Q: What does PBEsol give for trigonal PbRuTeO6 (P312)?
A: The cell volume (Z = 1) is 127.3 Å³.

Task: estimate the HSE06 result for tetragonal V5Cr (P4/mmm).
Answer: cell volume V 75.98 Å³ and number of formula units Z 1

Q: What does PBEsol give for orthorhombic W2Nb3 (Fmmm)?
A: The unit cell volume is 332.9 Å³, the number of formula units Z is 4 and the volume per atom is 16.65 Å³.

Q: What does r2SCAN+U give for HgMn3O6 (P2/m)?
A: The unit cell volume (Z = 2) is 250.8 Å³.

Q: What does r²SCAN give for orthorhombic K3CuTe2O9 (Cmcm)?
A: The unit-cell volume is 792.6 Å³, the number of formula units Z is 4 and the volume per atom is 13.21 Å³.

Task: estimate the r²SCAN result for MgPd2Sn2 (P3m1).
Answer: conventional cell volume 196.8 Å³ and number of atoms in the cell 10

Task: estimate the PBEsol result for tetragonal SnHfO3 (I4/m).
Answer: volume of the unit cell 641.5 Å³ and number of formula units Z 8

Q: What does r²SCAN give for hexagonal TiSe (P6_3/mmc)?
A: The cell volume V (Z = 8) is 277.4 Å³.

Task: estimate the r²SCAN result for monoclinic Li2TiS3 (C2/m).
Answer: volume of the conventional unit cell (24 atoms) 394.1 Å³ and volume per atom 16.42 Å³

Q: What does rev-vdW-DF2 give for monoclinic SrSeO4 (P2_1/c)?
A: The unit cell volume (24 atoms) is 352.3 Å³ and the volume per atom is 14.68 Å³.

Q: What does BEEF-vdW give for tetragonal BiInOS2 (P4/nmm)?
A: The conventional cell volume (10 atoms) is 208.0 Å³.

Q: What does r²SCAN give for monoclinic Hf2Ti7VN10 (Pm)?
A: The cell volume is 199.2 Å³ and the number of formula units Z is 1.

Q: What does PBEsol give for tetragonal ordered Zr0.5Ti0.5C (P4/mmm)?
A: The cell volume V is 45.74 Å³, the number of atoms in the cell is 4 and the volume per atom is 11.43 Å³.

Q: What does r2SCAN+D3(BJ) give for 4H-Ge?
A: The unit cell volume is 180.5 Å³ and the number of atoms in the cell is 8.

Task: estimate the r²SCAN result for monoclinic ordered InTe0.75S0.25 (Pm) (remark: doubtful: it relaxed to a cell whose proportions differ from the given one's by over 8%).
Answer: volume of the unit cell 252.4 Å³, number of atoms in the cell 8 and volume per atom 31.55 Å³

Q: What does r²SCAN give for orthorhombic Zr2Bi (Cmcm)?
A: The unit-cell volume is 280.1 Å³ and the number of atoms in the cell is 12.

Task: estimate the PBEsol result for cubic Sr2FeRuO6 (Fm-3m) (remark: doubtful).
Answer: unit cell volume (Z = 4) 465.4 Å³ and volume per atom 11.63 Å³

Task: estimate the PBEsol result for cubic BaSrCaFeSe6 (F-43m).
Answer: volume of the conventional unit cell 1028 Å³ and number of atoms in the cell 40

Q: What does r2SCAN+U give for monoclinic Na3Ca2MoO6 (C2/m)?
A: The unit cell volume (Z = 2) is 303.1 Å³.

Q: What does r²SCAN give for defect chalcopyrite CdAl2Te4 (I-4)?
A: The unit cell volume (14 atoms) is 462.7 Å³.

Q: What does r²SCAN give for monoclinic RbTaSb2 (C2/c)?
A: The unit-cell volume (Z = 4) is 580.0 Å³ and the volume per atom is 36.25 Å³.

Q: What does HSE06 give for tetragonal ordered GaP0.75Sb0.25 (I-42m)?
A: The volume of the unit cell is 354.8 Å³ and the number of atoms in the cell is 16.

Q: What does vdW-DF-C09 give for rhombohedral MnB2VO6 (R-3)?
A: The cell volume V (hexagonal axes) is 267.4 Å³ and the number of formula units Z is 3.

Q: What does PBEsol give for monoclinic RbInSe2 (C2/m)?
A: The unit cell volume (Z = 2) is 226.3 Å³.